Calculated properties

Formula, Space group, Method, Onset of direct absorption at 1 per μm [eV], Theoretical onset above band gap [eV], Onset of direct absorption at 10 per μm [eV], Direct absorption at 589 nm [per μm], Efficiency of an ideal solar cell 0.5 μm thick by direct absorption [%]
CsRaSiO4H, "P21, monoclinic", r2SCAN shifted to the HSE06 gap, 6.16, 0.90, 6.77, 0.00, 0.0